DFT results

dysprosium oxide (Dy$_{2}$O$_{3}$) (space group Ia$\bar{3}$, #206), Cr$_{i}$ defect | r²SCAN with HSE06 band edges (remark: further charges may be stable; 4f levels left out) | (1+/0) defect level above the top of the valence band 4.67 eV | (1+/0) defect level below the bottom of the conduction band 0.82 eV
6H-silicon carbide, B$_{Si}$ defect, Wyck. 2b, frac. coords. 1/3 2/3 0.17 | r²SCAN with HSE06 band edges (remark: further charges may be stable) | (0/1−) defect level above the top of the valence band 0.42 eV | (0/1−) defect level below the bottom of the conduction band 2.50 eV; vs observed: SiC (6H, P63mc): defect level above the valence band = 350 meV, or 0.35 eV (for B, shallow acceptor, Si site), defect level above the valence band = 0.4 eV (for B, acceptor, photocapacitance)
Ag2Mo2O7 (space group P-1), Mo vacancy, site 2i at 0.33 0.32 0.75 | hybrid DFT (HSE06) | (0/1−) defect level above the top of the valence band 0.30 eV | (0/1−) defect level below the bottom of the conduction band 2.78 eV | (1−/2−) defect level above the top of the valence band 1.48 eV | (1−/2−) defect level below the bottom of the conduction band 1.61 eV | (2−/5−) defect level above the top of the valence band 2.52 eV | (2−/5−) defect level below the bottom of the conduction band 0.56 eV
aluminum fluoride (AlF$_{3}$) (space group P4/nmm, #129), F$_{i}$ defect | r²SCAN with HSE06 band edges | (1+/0) defect level above the top of the valence band 1.38 eV | (1+/0) defect level below the bottom of the conduction band 8.64 eV | (0/1−) defect level above the top of the valence band 3.78 eV | (0/1−) defect level below the bottom of the conduction band 6.24 eV
Al$_{2}$Ba$_{3}$F$_{12}$ (space group Pnnm, #58), S$_{F}$ defect, on the 4g position, fractional coordinates 0.04, 0.86, 0 | r²SCAN with HSE06 band edges (remark: further charges may be stable) | (0/1−) defect level above the top of the valence band 4.95 eV | (0/1−) defect level below the bottom of the conduction band 4.27 eV
scandium vanadate (ScVO$_{4}$) (space group Cmcm, #63), H$_{i}$ defect | r²SCAN with HSE06 band edges | (1+/0) defect level above the top of the valence band 3.45 eV | (1+/0) defect level below the bottom of the conduction band 1.17 eV
tetragonal barium magnesium disilicate, v$_{O}$ defect, Wyckoff 4e, x = 0.36, y = 0.86, z = 0.75 | hybrid DFT (HSE06) (remark: further charges may be stable) | (1+/0) defect level above the top of the valence band 3.12 eV | (1+/0) defect level below the bottom of the conduction band 3.15 eV
Ruddlesden-Popper strontium orthotitanate (space group I4/mmm, #139), Ti$_{Sr}$ defect | r²SCAN with HSE06 band edges (remark: further charges may be stable) | (2+/1+) defect level above the top of the valence band 3.38 eV
BiSbTe$_{3}$ (space group R3m, #160), N$_{Te}$ defect, site at 0 0 0.82, multiplicity 3, Wyckoff letter a | hybrid DFT (HSE06) | (0/1−) defect level above the top of the valence band 0.00 eV | (0/1−) defect level below the bottom of the conduction band 0.64 eV
ordered Hf$_{0.25}$Zr$_{0.75}$O$_{2}$ (space group P1, #1), Hf$_{i}$ defect | r²SCAN with HSE06 band edges (remark: further charges may be stable) | (4+/2+) defect level above the top of the valence band 3.67 eV | (4+/2+) defect level below the bottom of the conduction band 1.87 eV | (2+/1+) defect level above the top of the valence band 4.00 eV | (2+/1+) defect level below the bottom of the conduction band 1.54 eV | (1+/0) defect level above the top of the valence band 4.16 eV | (1+/0) defect level below the bottom of the conduction band 1.38 eV
Tb3Cu3Sb4 (space group I-43d), copper-on-terbium antisite | DD-RSH-CAM (remark: further charges may be stable; 4f levels left out) | (0/1−) defect level above the top of the valence band 0.01 eV | (0/1−) defect level below the bottom of the conduction band 0.35 eV | (1−/2−) defect level above the top of the valence band 0.05 eV | (1−/2−) defect level below the bottom of the conduction band 0.31 eV
ordered Hf$_{0.5}$Zr$_{0.5}$O$_{2}$ (space group Pc, #7), (v$_{Zr}$–Ta$_{Hf}$) defect complex, long-range-ordered alloy | DFT (r2SCAN) (remark: some electrons of Ta_Hf–v_Zr(-7) may be the host's own; Ta_Hf–v_Zr(-7) may not be converged; Ta_Hf–v_Zr can rearrange into a lower defect) | (4−/7−) defect level above the top of the valence band 4.72 eV
wurtzite-stannite CdCu$_{2}$SiSe$_{4}$, H$_{i}$ defect | r²SCAN with HSE06 band edges | (1+/1−) defect level above the top of the valence band 0.78 eV | (1+/1−) defect level below the bottom of the conduction band 0.79 eV
MoLa$_{6}$O$_{12}$ (space group R$\bar{3}$, #148), Mg$_{La}$ defect | r²SCAN with HSE06 band edges | (2+/1+) defect level above the top of the valence band 0.69 eV | (2+/1+) defect level below the bottom of the conduction band 3.03 eV | (1+/1−) defect level above the top of the valence band 1.29 eV | (1+/1−) defect level below the bottom of the conduction band 2.43 eV
wurtz-kesterite SnCdAg$_{2}$S$_{4}$, F$_{S}$ defect, site at 0.14 0.33 0.26, multiplicity 2, Wyckoff letter a | r²SCAN+rVV10 with HSE06 band edges | (1+/1−) defect level above the top of the valence band 1.20 eV | (1+/1−) defect level below the bottom of the conduction band 0.39 eV
hexagonal Al$_{4}$SiC$_{4}$, Si$_{i}$ defect | r²SCAN with HSE06 band edges (remark: further charges may be stable) | (2+/1+) defect level above the top of the valence band 1.85 eV | (2+/1+) defect level below the bottom of the conduction band 0.09 eV | (1+/0) defect level above the top of the valence band 1.91 eV | (1+/0) defect level below the bottom of the conduction band 0.02 eV
SnZnCu$_{2}$Se$_{3}$S (space group P1, #1), N$_{S}$ defect | DD-RSH-CAM | (0/1−) defect level above the top of the valence band 0.74 eV | (0/1−) defect level below the bottom of the conduction band 0.46 eV
diamond cubic Si (space group Fd-3m), Te on Si's site next to Te on Si's site | DFT (r2SCAN) | (2+/1+) defect level above the top of the valence band 0.48 eV | (1+/0) defect level above the top of the valence band 0.72 eV
monoclinic HfO2 (space group P21/c), Mg on Hf's site next to interstitial Cu | hybrid DFT (HSE06) | (2+/1+) defect level above the top of the valence band 0.23 eV | (2+/1+) defect level below the bottom of the conduction band 5.45 eV | (1+/0) defect level above the top of the valence band 1.13 eV | (1+/0) defect level below the bottom of the conduction band 4.56 eV | (0/1−) defect level above the top of the valence band 3.14 eV | (0/1−) defect level below the bottom of the conduction band 2.55 eV
O$_{60}$Ga$_{40}$ glass, Ag$_{i}$ defect, averaged over sites | hybrid DFT (HSE06) (remark: this method failed its lab check; a learned potential made the glass; only 3 of 6 sites gave a value) | (1+/1−) defect level above the top of the valence band 3.72 eV | (1+/1−) defect level below the bottom of the conduction band 0.01 eV
beryllium telluride (BeTe) (space group F$\bar{4}$3m, #216), F$_{Te}$ defect | hybrid DFT (HSE06) (remark: further charges may be stable) | (1+/1−) defect level above the top of the valence band 1.86 eV | (1+/1−) defect level below the bottom of the conduction band 0.83 eV | (1−/2−) defect level above the top of the valence band 2.03 eV | (1−/2−) defect level below the bottom of the conduction band 0.67 eV
Bi2GeO5 (space group Cmc21), Cl on O's site, site 8b at 0.1 0.17 0.41 | r²SCAN with HSE06 band edges | (1+/1−) defect level above the top of the valence band 2.63 eV | (1+/1−) defect level below the bottom of the conduction band 1.13 eV
calcium pyrotantalate (Ca$_{2}$Ta$_{2}$O$_{7}$) (space group C2/m, #12), Ni$_{Ta}$ defect | hybrid DFT (HSE06) (remark: further charges may be stable) | (2−/3−) defect level above the top of the valence band 4.78 eV | (2−/3−) defect level below the bottom of the conduction band 1.47 eV
beta-barium pentafluoroaluminate, Y$_{Ba}$ defect, Wyckoff 4e, x = 0.28, y = 0.23, z = 0.02 | hybrid DFT (HSE06) | (1+/0) defect level above the top of the valence band 8.68 eV | (1+/0) defect level below the bottom of the conduction band 0.99 eV | (0/1−) defect level above the top of the valence band 9.38 eV | (0/1−) defect level below the bottom of the conduction band 0.29 eV
Bi$_{2}$NdO$_{4}$I (space group P4/mmm, #123), N$_{O}$ defect | r²SCAN with HSE06 band edges (remark: 4f levels left out) | (0/1−) defect level above the top of the valence band 0.99 eV | (0/1−) defect level below the bottom of the conduction band 1.05 eV
CaBa$_{2}$TeO$_{6}$ (space group Fm$\bar{3}$m, #225), v$_{Te}$ defect | hybrid DFT (HSE06) (remark: further charges may be stable) | (2−/5−) defect level above the top of the valence band 3.32 eV | (2−/5−) defect level below the bottom of the conduction band 1.90 eV | (5−/6−) defect level above the top of the valence band 3.43 eV | (5−/6−) defect level below the bottom of the conduction band 1.79 eV
Ga2TeS2 (space group Cc), Te on Ga's site, site 4a at 0 0.07 0 | DD-RSH-CAM | (3+/2+) defect level above the top of the valence band 0.25 eV | (3+/2+) defect level below the bottom of the conduction band 2.65 eV | (2+/1+) defect level above the top of the valence band 0.31 eV | (2+/1+) defect level below the bottom of the conduction band 2.59 eV | (1+/0) defect level above the top of the valence band 1.42 eV | (1+/0) defect level below the bottom of the conduction band 1.49 eV
cubic scandium oxide (space group Ia$\bar{3}$, #206), N$_{O}$ defect | hybrid DFT (HSE06) (remark: further charges may be stable) | (3+/2+) defect level above the top of the valence band 1.04 eV | (3+/2+) defect level below the bottom of the conduction band 4.68 eV | (2+/1+) defect level above the top of the valence band 1.81 eV | (2+/1+) defect level below the bottom of the conduction band 3.90 eV | (1+/0) defect level above the top of the valence band 1.86 eV | (1+/0) defect level below the bottom of the conduction band 3.85 eV
ZnMg$_{5}$O$_{6}$ (space group C2/m, #12), N$_{O}$ defect, atomic position 4i: 0.25, 0, 0.75 | hybrid DFT (HSE06) | (1+/0) defect level above the top of the valence band 0.89 eV | (1+/0) defect level below the bottom of the conduction band 4.61 eV | (0/1−) defect level above the top of the valence band 1.91 eV | (0/1−) defect level below the bottom of the conduction band 3.59 eV
La$_{2}$NBr$_{2}$F (space group Ibam, #72), Br$_{i}$ defect | hybrid DFT (HSE06) | (1+/1−) defect level above the top of the valence band 1.22 eV | (1+/1−) defect level below the bottom of the conduction band 2.54 eV
β-lithium phosphate, Pm$_{Li}$ defect, site at 0 0.16 0, multiplicity 2, Wyckoff letter a | r²SCAN with HSE06 band edges (remark: further charges may be stable; 4f levels left out) | (2+/0) defect level above the top of the valence band 5.20 eV | (2+/0) defect level below the bottom of the conduction band 2.82 eV | (0/2−) defect level above the top of the valence band 7.27 eV | (0/2−) defect level below the bottom of the conduction band 0.74 eV
tin selenohypodiphosphate (Sn$_{2}$P$_{2}$Se$_{6}$) (space group P2$_{1}$/c, #14), v$_{Se}$ defect, Wyckoff 4e, x = 0.1, y = 0.19, z = 0.94 | r²SCAN+rVV10 with HSE06 band edges | (2+/0) defect level above the top of the valence band 0.13 eV | (2+/0) defect level below the bottom of the conduction band 1.58 eV | (0/2−) defect level above the top of the valence band 1.38 eV | (0/2−) defect level below the bottom of the conduction band 0.33 eV